LaNb7O19 (space group P-6c2), point defect W_{Nb} by the study of a defect in HSE06 (on r2SCAN's structures) => dopant donor level below the conduction-band bottom, by HSE06 0.37 eV, defect's deepest level by HSE06, from the nearer band edge 0.37 eV